Within MACE-MPA-0 (machine-learned potential), trigonal Nb3W2Mo4 in P-3m1 is found to have a unit cell volume (Z = 1) of 148.9 Å³ and a volume per atom of 16.55 Å³.
cubic AuAg2Sn in Fm-3m was studied in PET-MAD-S 1.6 (machine-learned potential), where its cell volume (16 atoms) equals 307.3 Å³.
Within PBE+D3(BJ), trigonal W2Se3Te in P3m1 is found to have a conventional cell volume of 125.3 Å³ and a number of atoms in the cell of 6.
Within r²SCAN, SrPtH2 in R-3m is found to have a cell volume (hexagonal axes) of 201.2 Å³ and a number of formula units Z of 3.